compound	space group	method	result
GaIn₄As₅	No. 44	CHGNet 0.3.0 (machine-learned potential)	unit cell volume (20 atoms) 567.4 Å³; volume per atom 28.37 Å³
Ti₂HfSiC₄	No. 156	LAK	unit cell volume 106.8 Å³; number of formula units Z 1
Al₅Cu₄Mn	No. 123	DFT-LDA	unit cell volume 123.7 Å³; number of atoms in the cell 10
Mg6Te5Se	C2/m	r2SCAN+SOC	unit cell volume 608.5 Å³; number of atoms in the cell 24; volume per atom 25.35 Å³